Calculated properties

According to PET-OMat-S (machine-learned potential), half-Heusler ScNiBi (#216) has a volume of the conventional unit cell of 244.1 Å³ and a number of atoms in the cell of 12.

According to SCAN, platinum arsenide (PtAs$_2$) (#205) has a volume of the conventional unit cell of 212.8 Å³ and a number of atoms in the cell of 12.

At the r2SCAN level, barium oxide (BaO) (#216) shows a volume of the conventional unit cell of 208.0 Å³, a number of formula units Z of 4 and a volume per atom of 26.00 Å³.

At the revPBE level, GaBP$_2$ (#115) shows a volume of the conventional unit cell of 65.45 Å³ and a number of formula units Z of 1.

At the HSE06 level, AlSbO$_2$ (#12) shows a volume of the conventional unit cell of 101.9 Å³ and a number of formula units Z of 2.

At the PBEsol level, Zr5MoSb2 (I4/mcm) shows a volume of the conventional unit cell of 677.8 Å³ and a number of atoms in the cell of 32.

According to LDA, CO$_2$ (#136) has a volume of the conventional unit cell of 74.04 Å³, a number of formula units Z of 2 and a volume per atom of 12.34 Å³.

At the Stillinger-Weber (force field) level, Zn$_3$Cd$_3$S$_4$Se$_2$ (#1) shows a volume of the conventional unit cell of 278.3 Å³ and a number of formula units Z of 1.